Simulation summary

[r²SCAN] CoNi2Ir8 [C2/m]: average Bader volume per Co atom = 9.2 Å3, average Bader volume per Ni atom = 9.8 Å3, average Bader volume per Ir atom = 14.8 Å3
[derived from displacements and Berry phases for the dielectric response (r2SCAN+U)] FeV2O6 [C2/c]: lowest polar phonon frequency = 82 1/cm
[r²SCAN] ScCoGe (0 0 1) [Pnma], Sc-terminated, with Ge beneath: site-projected magnetic moment of the outermost Co atoms = 1.55 Bohr magnetons
[r2SCAN+rVV10] Fm-3m LuN(100) on Fddd RuAl2(001): work of interfacial separation = 1.69 J m-2, shortest interatomic distance across the interface = 2.02 Å, interface dipole potential = -1.59 eV
[r²SCAN] monoclinic NiP2, interstitial He: binding energy for single-He insertion = -1.66 eV, ΔV on adding one He atom = 9.0 Å3, change in total magnetization of the cell upon insertion of one He atom = 0.00 Bohr magnetons
[r²SCAN] Sc8NiZn2 [C2/m]: Sc–Ni nearest-neighbor distance = 2.65 Å, Sc–Zn nearest-neighbor distance = 2.66 Å
[r²SCAN] CaPaF6 [Fm-3m] (remark: the magnetic order is undecided): maximum local magnetic moment = 0.80 Bohr magnetons, magnetization = 0.07 T, energetic preference for ferromagnetism over the lowest-lying alternative ordering = 0.0 meV per magnetic atom
[Stillinger-Weber (force field)] Zn6SSe2Te3 [Pm]: cell volume per atom = 25.1 Å³/atom
[r2SCAN with spin–orbit coupling] TaNiTe5 [Cmcm], n-type carriers (remark: The undoped crystal's own electrons and holes change the coefficient by 10 μV/K or more up to 10²⁰ per cm³ at 300 K, up to 10²⁰ at 600 K and up to 10²¹ at 900 K, and the second set's often at heavier doping and lower temperature too. Those values hang on the overlap, and on giving electrons and holes the same relaxation time. r2SCAN can close a real gap. HSE06 gives these bands no gap): maximum power factor per unit relaxation time (PF/τ) at 300 K = 0.024 ×10¹⁰ W/(m K² s), maximum power factor per unit relaxation time (PF/τ) at 600 K = 0.24 ×10¹⁰ W/(m K² s), maximum power factor per unit relaxation time (PF/τ) at 900 K = 0.74 ×10¹⁰ W/(m K² s)
[PET-OMAD-S+D3(BJ) (machine-learned potential)] rutile SnO2 [P42/mnm]: lowest optical phonon frequency at Γ (imaginary shown as negative) = 35.19 1/cm
[r2SCAN+rVV10] I4/mmm TiH2(101) on P63/m Ba4Ta2O9(0001): shortest interatomic distance across the interface = 2.84 Å, interface dipole potential = 0.85 eV
[PBEsol] ordered Sr0.5Ca0.5HfN2 [P4mm], ε_biax = -0.8% in the (001) plane: lowest optical phonon frequency at Γ (imaginary shown as negative) = -64.17 1/cm, ε∞ (isotropic average) = 6.811, long-wavelength index of refraction (isotropic average) = 2.610, refractive index difference ne − no = 0.011
[TASK] beta-Ga2Se3 [Cc], on the r2SCAN structure: calculated electronic band gap = 2.36 eV; vs observed: band gap 1.98 eV (β, 300 K, indirect, optical absorption)
[r²SCAN] Ba3Ca4Au4 [Immm]: cell volume per atom = 33.1 Å³/atom
[r²SCAN] Fe7Al [I4/mmm]: calculated density = 7.31 g/cm³, ΔE vs. competing phases = 5 meV atom⁻¹, crystal binding energy relative to isolated atoms = 4.63 eV per atom, N(EF) = 0.45 per eV per atom
[r2SCAN+U] Cs2KUCl6 [Fm-3m]: highest-frequency Cl NQR line = 1.42 MHz
[r2SCAN with HSE06 band edges] interface between YSi and InAlAs2 (001) (remark: this method failed a lab check: a barrier's change between two contacts on one III–V crystal; this method failed a lab check: a barrier's change between two nitrides or other such compounds on Si or Ge): electron barrier height = 0.30 eV, hole barrier height = 1.06 eV
[r²SCAN] MoO3 [R3c] (remark: signs depend on the cell's orientation): d33 coefficient for second-harmonic generation = 31.7 pm/V, d31 coefficient for second-harmonic generation = 26.3 pm/V, d22 coefficient for second-harmonic generation = 15.0 pm/V
[r2SCAN+rVV10] Cs3La2PuS6 [C2/m]: site-projected magnetic moment of Pu = 4.75 Bohr magnetons
[r²SCAN] La2NiCu3 [Pmm2]: mean net atomic charge of La from Bader analysis = 1.42 e, mean net atomic charge of Ni from Bader analysis = -0.82 e, mean net atomic charge of Cu from Bader analysis = -0.67 e
[mBEEF] CaAl2C2 [P-3m1]: cell volume per atom = 13.0 Å³/atom
[MACE-MPA-0 (machine-learned potential)] Zr6CSb [R-3]: cell volume per atom = 20.5 Å³/atom
[PBEsol] Sr2Pt3Ag4 [Fmmm]: cell volume per atom = 19.7 Å³/atom
[r²SCAN] LaBN [Cmcm]: B–N nearest-neighbor distance = 1.46 Å, La–N nearest-neighbor distance = 2.56 Å